r2SCAN+rVV10 run on AlBa (space group #166) finished: absorptive part of the interband relative permittivity at 3 eV = 5.2, absorptive part of the interband relative permittivity at 5 eV = 3.6
r2SCAN+rVV10 run on BaRhBiSb (space group Cmcm) finished: absorptive part of the interband relative permittivity at 0.5 eV = 38, absorptive part of the interband relative permittivity at 0.75 eV = 35, absorptive part of the interband relative permittivity at 1 eV = 23, absorptive part of the interband relative permittivity at 1.25 eV = 18, absorptive part of the interband relative permittivity at 1.5 eV = 15, absorptive part of the interband relative permittivity at 2 eV = 15
r²SCAN run on Zn12Cr (space group #139) finished: absorptive part of the interband relative permittivity at 3 eV = 18, absorptive part of the interband relative permittivity at 5 eV = 3.8
r²SCAN run on Au2Ho7Te2 (space group #12) finished: absorptive part of the interband relative permittivity at 3 eV = 6.9, absorptive part of the interband relative permittivity at 5 eV = 8.0
r²SCAN run on YbPtIn2 (space group Cmcm) finished: absorptive part of the interband relative permittivity at 3 eV = 14, absorptive part of the interband relative permittivity at 5 eV = 5.0
r²SCAN run on Co13Nd3B2 (space group #191) finished: absorptive part of the interband relative permittivity at 0.5 eV = 87, absorptive part of the interband relative permittivity at 0.75 eV = 68, absorptive part of the interband relative permittivity at 1 eV = 53, absorptive part of the interband relative permittivity at 1.25 eV = 36, absorptive part of the interband relative permittivity at 1.5 eV = 30, absorptive part of the interband relative permittivity at 2 eV = 21
r2SCAN+rVV10 run on La4GeSbTe2 (space group #10) finished: absorptive part of the interband relative permittivity at 0.5 eV = 1.7, absorptive part of the interband relative permittivity at 0.75 eV = 0.45, absorptive part of the interband relative permittivity at 1 eV = 1.4, absorptive part of the interband relative permittivity at 1.25 eV = 5.7, absorptive part of the interband relative permittivity at 1.5 eV = 8.0, absorptive part of the interband relative permittivity at 2 eV = 6.5
r2SCAN+rVV10 run on In3SnTe4 (space group I4/mmm) finished: absorptive part of the interband relative permittivity at 3 eV = 16, absorptive part of the interband relative permittivity at 5 eV = 5.2
r²SCAN run on GaRh5Sc4 (space group #123) finished: absorptive part of the interband relative permittivity at 3 eV = 8.1, absorptive part of the interband relative permittivity at 5 eV = 13
r²SCAN run on Ca2Ni3IrSb4 (space group P-4m2) finished: absorptive part of the interband relative permittivity at 0.5 eV = 60, absorptive part of the interband relative permittivity at 0.75 eV = 46, absorptive part of the interband relative permittivity at 1 eV = 28, absorptive part of the interband relative permittivity at 1.25 eV = 22, absorptive part of the interband relative permittivity at 1.5 eV = 15, absorptive part of the interband relative permittivity at 2 eV = 10
r²SCAN run on GaPd2Ba2 (space group #43) finished: absorptive part of the interband relative permittivity at 3 eV = 8.6, absorptive part of the interband relative permittivity at 5 eV = 5.4
r²SCAN run on WRhPt2 (space group I-4m2) finished: absorptive part of the interband relative permittivity at 3 eV = 35, absorptive part of the interband relative permittivity at 5 eV = 8.0
r²SCAN run on Sn4In2Ca3 (space group #12) finished: absorptive part of the interband relative permittivity at 3 eV = 19, absorptive part of the interband relative permittivity at 5 eV = 5.1
r²SCAN run on Ga3Nb5 (space group #140) finished: absorptive part of the interband relative permittivity at 3 eV = 18, absorptive part of the interband relative permittivity at 5 eV = 9.0
r²SCAN run on Sc2Rh2Au (space group P4/mbm) finished: absorptive part of the interband relative permittivity at 0.5 eV = 72, absorptive part of the interband relative permittivity at 0.75 eV = 46, absorptive part of the interband relative permittivity at 1 eV = 36, absorptive part of the interband relative permittivity at 1.25 eV = 32, absorptive part of the interband relative permittivity at 1.5 eV = 28, absorptive part of the interband relative permittivity at 2 eV = 20
r²SCAN run on Ga2MgBa2 (space group #12) finished: absorptive part of the interband relative permittivity at 3 eV = 11, absorptive part of the interband relative permittivity at 5 eV = 4.4
r²SCAN run on Ga2PdHf (space group #62) finished: absorptive part of the interband relative permittivity at 3 eV = 17, absorptive part of the interband relative permittivity at 5 eV = 11
r²SCAN run on Ti3BTe (space group #11) finished: absorptive part of the interband relative permittivity at 0.5 eV = 61, absorptive part of the interband relative permittivity at 0.75 eV = 39, absorptive part of the interband relative permittivity at 1 eV = 28, absorptive part of the interband relative permittivity at 1.25 eV = 25, absorptive part of the interband relative permittivity at 1.5 eV = 24, absorptive part of the interband relative permittivity at 2 eV = 19
r2SCAN+rVV10 run on ordered SrAg2Sb1.5As0.5 (space group #115) finished: absorptive part of the interband relative permittivity at 3 eV = 14, absorptive part of the interband relative permittivity at 5 eV = 6.5
r²SCAN run on Al5Mg2Y (space group #139) finished: absorptive part of the interband relative permittivity at 3 eV = 18, absorptive part of the interband relative permittivity at 5 eV = 3.6
r²SCAN run on WNi4Pt (space group F-43m) finished: absorptive part of the interband relative permittivity at 3 eV = 17, absorptive part of the interband relative permittivity at 5 eV = 7.7
r²SCAN run on RuMgNd4 (space group #216) finished: absorptive part of the interband relative permittivity at 0.5 eV = 90, absorptive part of the interband relative permittivity at 0.75 eV = 62, absorptive part of the interband relative permittivity at 1 eV = 51, absorptive part of the interband relative permittivity at 1.25 eV = 36, absorptive part of the interband relative permittivity at 1.5 eV = 26, absorptive part of the interband relative permittivity at 2 eV = 22
r²SCAN run on Mo6VTa (space group #123) finished: absorptive part of the interband relative permittivity at 3 eV = 21, absorptive part of the interband relative permittivity at 5 eV = 18
r²SCAN run on In15Sn4Bi (space group P4/mmm) finished: absorptive part of the interband relative permittivity at 3 eV = 6.5, absorptive part of the interband relative permittivity at 5 eV = 1.3
r²SCAN run on AuCu4Sc5 (space group #123) finished: absorptive part of the interband relative permittivity at 0.5 eV = 82, absorptive part of the interband relative permittivity at 0.75 eV = 31, absorptive part of the interband relative permittivity at 1 eV = 13, absorptive part of the interband relative permittivity at 1.25 eV = 7.5, absorptive part of the interband relative permittivity at 1.5 eV = 6.7, absorptive part of the interband relative permittivity at 2 eV = 6.0
r²SCAN run on SnCuPt3 (space group #15) finished: absorptive part of the interband relative permittivity at 0.5 eV = 79, absorptive part of the interband relative permittivity at 0.75 eV = 37, absorptive part of the interband relative permittivity at 1 eV = 26, absorptive part of the interband relative permittivity at 1.25 eV = 22, absorptive part of the interband relative permittivity at 1.5 eV = 21, absorptive part of the interband relative permittivity at 2 eV = 15
r²SCAN run on GaNi9Zr2 (space group #123) finished: absorptive part of the interband relative permittivity at 3 eV = 20, absorptive part of the interband relative permittivity at 5 eV = 7.2
r²SCAN run on MgHfCo2 (space group P4/mmm) finished: absorptive part of the interband relative permittivity at 0.5 eV = 46, absorptive part of the interband relative permittivity at 0.75 eV = 41, absorptive part of the interband relative permittivity at 1 eV = 38, absorptive part of the interband relative permittivity at 1.25 eV = 32, absorptive part of the interband relative permittivity at 1.5 eV = 27, absorptive part of the interband relative permittivity at 2 eV = 21
r²SCAN run on PtRu3Y4 (space group #123) finished: absorptive part of the interband relative permittivity at 0.5 eV = 116, absorptive part of the interband relative permittivity at 0.75 eV = 40, absorptive part of the interband relative permittivity at 1 eV = 21, absorptive part of the interband relative permittivity at 1.25 eV = 14, absorptive part of the interband relative permittivity at 1.5 eV = 14, absorptive part of the interband relative permittivity at 2 eV = 11
r²SCAN run on Sn2NiMg2 (space group #141) finished: absorptive part of the interband relative permittivity at 0.5 eV = 115, absorptive part of the interband relative permittivity at 0.75 eV = 70, absorptive part of the interband relative permittivity at 1 eV = 38, absorptive part of the interband relative permittivity at 1.25 eV = 27, absorptive part of the interband relative permittivity at 1.5 eV = 17, absorptive part of the interband relative permittivity at 2 eV = 13
r²SCAN run on Co8RhS8 (space group Fm-3m) finished: absorptive part of the interband relative permittivity at 3 eV = 10, absorptive part of the interband relative permittivity at 5 eV = 1.8
r²SCAN run on Zr6RhGe2 (space group P-62m) finished: absorptive part of the interband relative permittivity at 0.5 eV = 81, absorptive part of the interband relative permittivity at 0.75 eV = 43, absorptive part of the interband relative permittivity at 1 eV = 32, absorptive part of the interband relative permittivity at 1.25 eV = 30, absorptive part of the interband relative permittivity at 1.5 eV = 28, absorptive part of the interband relative permittivity at 2 eV = 18